Computed values

Formula; Space group; Functional; Remark; Result
RbTbSe2; R-3m; r2SCAN+rVV10; 4f levels left out; "energy above the convex hull 0.0 meV per atom; ρ 5.52 g/cm³"
Ag₇Pd; Fm-3m, no. 225; r²SCAN; -; phonon cutoff energy 22 meV
ReCaBr₅Cl; P1, no. 1; r2SCAN+rVV10; not the ground state; "ρ 4.532 g/cm³; average distance from each atom to its closest neighbor 2.511 Å; a 6.485 Å; length of lattice vector b 6.745 Å; c-axis lattice parameter 6.799 Å; avg. NN distance at the Re site (6 neighbors) 2.501 Å"
NiPtZn2; Fm-3m; r²SCAN; -; "optical absorption per unit volume of a small spherical particle in water between 400 and 700 nm 19 μm²/μm³; optical absorption per unit volume of a small spherical particle in water between 700 and 1350 nm 6.2 μm²/μm³"
Rb₂Rh(NO₃)₅·H₂O; P-1, no. 2; r²SCAN; -; "4p orbital population per Rb atom (occupied states) 6.0; rubidium 4p band centre (filled states only, valence band top at zero) -8.70 eV; 4d orbital population per Rh atom (occupied states) 7.3; rhodium 4d band centre (filled states only, valence band top at zero) -1.70 eV; 2p orbital population per N atom (occupied states) 1.8; nitrogen 2p band centre (filled states only, valence band top at zero) -8.13 eV"
GaNi₂La₂As; P-6m2, no. 187; SevenNet-l3i5 (machine-learned potential); -; lowest zone-centre optic mode frequency (negative when imaginary) 45.92 cm^-1
BaCuP; P63/mmc; r²SCAN; -; "5p orbital population per Ba atom (occupied states) 6.0; occupied Ba 5p band center relative to the Fermi level -13.71 eV; 3d orbital population per Cu atom (occupied states) 9.8; occupied Cu 3d band center relative to the Fermi level -3.06 eV; 3p orbital population per P atom (occupied states) 4.7; occupied P 3p band center relative to the Fermi level -2.72 eV"
VFe₂O₅; C2/c, no. 15; r2SCAN+U; -; "largest altermagnetic band splitting 0.45 eV; average altermagnetic spin splitting 0.162 eV"